Calculated properties

InSe₃Si [P3̄1m] was studied in optB86b-vdW, where its unit-cell volume (Z = 2) equals 250.6 Å³. Ga₄NaNdSe₈ [Fddd] was studied in r²SCAN+rVV10, where its unit-cell volume (224 atoms) equals 5622 Å³ and its volume per atom equals 25.10 Å³. CuInSe₃Sr [P2₁/m] was studied in DFT (r2SCAN), where its unit-cell volume equals 295.9 Å³ and its number of formula units Z equals 2. Within MACE-MPA-0 (machine-learned potential), Cs₃O₄Pt [I4/mmm] is found to have a unit-cell volume of 390.8 Å³ and a number of atoms in the cell of 16. Within OFR2, Tb2O3 [P-3m1] is found to have a unit-cell volume of 67.39 Å³ and a number of formula units Z of 1. BaCd₂Cs₂O₄ [C2/m] was studied in hybrid DFT (HSE06), where its unit-cell volume (18 atoms) equals 409.7 Å³ and its volume per atom equals 22.76 Å³. Within vdW-DF-cx, ZrAgGa [F-43m] is found to have a unit-cell volume of 241.6 Å³ and a number of formula units Z of 4. Within PET-OMat-S (machine-learned potential), ScPt4In3 [C2/m] is found to have a unit-cell volume (16 atoms) of 300.9 Å³. AgAuSi₂Y [I4̄m2] was studied in DFT (r2SCAN), where its unit-cell volume equals 182.9 Å³ and its number of atoms in the cell equals 10. Within DFT (r2SCAN), TlVO3 [Pbcm] is found to have a unit-cell volume (20 atoms) of 333.2 Å³ and a volume per atom of 16.66 Å³. Ta4MoRuC2N4 [Cm] was studied in DFT (PBEsol), where its unit-cell volume (Z = 2) equals 269.7 Å³ and its volume per atom equals 11.24 Å³. Within PET-OMat-S (machine-learned potential), Hf2ZrN [Immm] is found to have a unit-cell volume (Z = 2) of 141.3 Å³ and a volume per atom of 17.67 Å³. Ga₂O₄Pb [Ama2] was studied in DFT (r2SCAN), where its unit-cell volume (28 atoms) equals 424.2 Å³. Na2CdS2 [P-4m2] was studied in DFT (r2SCAN), where its unit-cell volume equals 108.4 Å³, its number of formula units Z equals 1 and its volume per atom equals 21.68 Å³. Within MACE-MPA-0 (machine-learned potential), Ca₃Cu₂Mg₂P₄ [P3̄m1] is found to have a unit-cell volume (11 atoms) of 217.3 Å³. WO₂I₂ (tungsten diiodide dioxide) [I4/m] was studied in r²SCAN+D4, where its unit-cell volume equals 1188 Å³ and its number of formula units Z equals 8.